Calculated properties

monoclinic Ba$_{4}$Sr$_{3}$MgSi$_{4}$ (space group Pm, monoclinic) was studied in PBEsol+D3(BJ) (remark: doubtful: it includes the strain energy of another functional's geometry), where its enthalpy of mixing ΔH$_{mix}$ from the Pnma end members BaSrSi and BaMgSi equals 17.15 meV per atom.